r²SCAN run on CaNb/HfSiO4 (remark: a learned potential made the glass) finished: vacuum WF of the gate electrode with the dielectric removed = 2.724 eV, unrelaxed work of adhesion = 2.600 J/m²
r²SCAN with spin–orbit coupling run on PbFCl-type SrBrF, hole-type charge carriers finished: S at carrier concentration 1e+18 cm⁻³ and T = 600 K = 777 μV K⁻¹, S at carrier concentration 1e+19 cm⁻³ and T = 600 K = 579 μV K⁻¹, S at carrier concentration 1e+20 cm⁻³ and T = 600 K = 383 μV K⁻¹, S at carrier concentration 1e+21 cm⁻³ and T = 600 K = 201 μV K⁻¹